First-principles data

formula  symmetry  case  theory  magnetic moment [μB per atom]
Mn4Fe2Ga3  P-3m1  -  DFT-r2SCAN  2.1
strontium vanadium oxide Sr3VO6  Cmc21, #36  -  DFT-r2SCAN  0.0
manganese zinc nitride Mn3ZnN  P21/m, #11  -  DFT-r2SCAN  0.0
intermetallic CoNiAgCu  Pmm2, #25  -1% strain applied along the [001] axis  DFT-HSE06  0.7
rubidium potassium vanadium fluoride RbK2VF6  P21/c, #14  -  r2SCAN+U  0.2
intermetallic CeCdTl  P63/mmc, #194  -  DFT-r2SCAN  0.0
Zr9V4S  Cmcm  -  DFT-r2SCAN  0.0
Ca3O7Si2  Ima2, #46  -  DFT-r2SCAN  0.0
sodium titanium vanadium fluoride NaTiVF6  C2/c, #15  -  r2SCAN+U  0.2
CK3MnO7P  P21/m, #11  -  r2SCAN+U  0.0
intermetallic VPdAu  C2/c, #15  -  DFT-r2SCAN  0.0
C2FeLi6O14P2V  Pm, #6  -  r2SCAN+U  0.0